First-principles data

## SrCu2GeS4 in P3221, no. 154
DFT-r2SCAN results
unit cell volume: 496.2 Å³
number of formula units Z: 3
volume per atom: 20.67 Å³

## Ca3Al2O6 in R-3m, no. 166
DFT-r2SCAN results
unit cell volume (hexagonal axes): 1360 Å³
number of formula units Z: 9

## Ti2IBr3 in Pmn21, no. 31
r2SCAN+U+rVV10 results
unit cell volume: 353.0 Å³
number of formula units Z: 2
volume per atom: 29.42 Å³

## HfMo3Se2Te6 in P3m1, no. 156
rev-vdW-DF2 results
unit cell volume (12 atoms): 300.9 Å³
volume per atom: 25.08 Å³

## ScHf2Ga3 in Imm2, no. 44
DFT-r2SCAN results
unit cell volume: 903.8 Å³
number of formula units Z: 8

## Rb2WBr6 in Fm-3m
DFT-PBEsol results
unit cell volume (36 atoms): 1107 Å³

## PdNi3 in R-3m
MACE-MPA-0 (machine-learned potential) results
unit cell volume (hexagonal axes, Z = 3): 146.6 Å³

## NiHfTa2O8 in P2, no. 3
DFT-PBE results
unit cell volume: 140.9 Å³
number of formula units Z: 1